Sr₂Cl₂BrI (R3m) / GGA-PBE / conventional cell volume (hexagonal axes) 641.7 Å³ / number of formula units Z 3
USiS (P4/nmm) / HSE / unit cell volume 119.5 Å³ / number of formula units Z 2
Ta15C16 (Im-3m) / r²SCAN / unit cell volume (62 atoms) 704.3 Å³
C₈H₆N₂S₆ (P2₁/c) / rVV10 / unit-cell volume 585.1 Å³ / number of atoms in the cell 44 / volume per atom 13.30 Å³
hcp Ag (P63/mmc) / PET-MAD-S 1.6 (machine-learned potential) / volume of the unit cell (2 atoms) 34.94 Å³
N (Immm) / rev-vdW-DF2 (remark: doubtful: two programs disagree under rev-vdW-DF2) / volume of the unit cell 85.26 Å³ / number of atoms in the cell 4
Y₂NiTiO₆ (P2₁/c) / PBE+U / unit cell volume 229.4 Å³ / number of formula units Z 2
FeB-type HfSi (Pnma) / MACE-MPA-0 (machine-learned potential) / unit cell volume (Z = 4) 136.2 Å³
Cu₃TaAs₂I₂ (Cc) / PET-OMat-S (machine-learned potential) / conventional cell volume (Z = 4) 812.8 Å³ / volume per atom 25.40 Å³
Ta₂Ga₂O₂BrCl₇ (P1) / r2SCAN+rVV10 / volume of the conventional unit cell (14 atoms) 324.7 Å³ / volume per atom 23.19 Å³
Nb₄N₂O (P-6m2) / GGA-PBEsol / unit cell volume 86.74 Å³ / number of atoms in the cell 7
Co3Pb2Al (I4/mmm) / PET-OMat-S (machine-learned potential) / unit-cell volume (24 atoms) 381.1 Å³
GaAl4As5 (Cm) / GGA-PBEsol / unit cell volume 456.2 Å³ / number of formula units Z 2
KY₂F₇ (Cmmm) / LDA / unit cell volume (20 atoms) 318.2 Å³
Ba₂H₃Cl (P-3m1) / LAK / unit cell volume 126.7 Å³ / number of atoms in the cell 6 / volume per atom 21.11 Å³
Fr2NaTl3Cl6 (Amm2) / r²SCAN / volume of the unit cell 900.5 Å³ / number of atoms in the cell 24